First-principles data

| Compound | Space group | Case | Theory | Remark | Result |
|---|---|---|---|---|---|
| K2Y4Cu4Se9 | C2/m | - | r2SCAN | - | nearest neighbours (Cu–Se) 2.44 Å; nearest neighbours (Y–Se) 2.80 Å; nearest neighbours (K–Se) 3.27 Å |
| hexagonal SrPd2 | P63/mmc | - | r2SCAN | - | plasma frequency 2.41 eV; rms Fermi velocity 4.57 ×10⁵ m/s; resistivity times mean free path 42.2 ×10⁻¹⁶ Ω m²; lowest plasma frequency 1.89 eV; highest plasma frequency 2.64 eV; resistivity times mean free path along best axis 36.6 ×10⁻¹⁶ Ω m² |
| Ag2SO3 | P21/c | interstitial O, in the growth that favours it most | r2SCAN with HSE06 band edges | further charges may be stable | formation energy with Fermi level at valence band top (charge +1) 0.10 eV; formation energy with Fermi level at valence band top (charge 0) -0.09 eV |
| tetragonal Pt2Pd3Cu (110) | P4/mmm | 7.8 Å thin film | EAM (force field) | - | surface energy 1.90 J/m² |
| monoclinic LuBiO4 | P2/c | - | r2SCAN | - | formation energy -2.22 eV per atom |
| monoclinic CaMgZn11 | C2/m | - | r2SCAN | - | interband ε2 (3 eV) 11; interband ε2 (5 eV) 3.1 |
| monoclinic BaSrAs6 | Cm | - | r2SCAN with spin–orbit coupling | The undoped crystal's own electrons and holes change the coefficient by 10 μV/K or more up to 10²⁰ per cm³ at 300 K, up to 10²⁰ at 600 K and up to 10²⁰ at 900 K, and the second set's often at heavier doping and lower temperature too. Those values, of which some even have their sign reversed, hang on the overlap, and on giving electrons and holes the same relaxation time. r2SCAN can close a real gap. HSE06 gives these bands a gap of 0.03 eV | undoped Seebeck coefficient with scattering by density of states (300 K) 12 μV/K; undoped Seebeck coefficient with scattering by density of states (600 K) 15 μV/K; undoped Seebeck coefficient with scattering by density of states (900 K) 22 μV/K |
| orthorhombic Na2ZnGaF8 | Cmmm | - | r2SCAN | - | electron density of states mass 25 m_e; effective density of conduction states at 300 K 3.2e+21 per cm³; hole mass 13 m_e; hole density of states mass 12 m_e; effective density of valence states at 300 K 1.1e+21 per cm³; distance to the next valence band of its spin 0.00 eV |
| SiBaYOxNy glass (Si:Ba:Y = 73:21:6, O:N = 40:60) | - | - | r2SCAN | a learned potential made the glass | static dielectric constant 10.057 |
| orthorhombic V2PdPt | Cmmm | - | r2SCAN | - | formation energy -0.43 eV per atom |
| orthorhombic Sc3WO7 | C2221 | - | r2SCAN+U | - | calculated band gap 1.74 eV |
| rhombohedral Co2NiAl (11-20) | R3m | 6.4 Å thin film | r2SCAN | doubtful | work function 4.41 eV |